Calculated properties

1. intermetallic Zr2MnGa8 (P4/mmm, tetragonal): DFT-r2SCAN elastic constant C11 169 GPa, elastic constant C12 45.0 GPa, elastic constant C13 75.9 GPa, elastic constant C33 161 GPa, elastic constant C44 46.7 GPa, elastic constant C66 43.8 GPa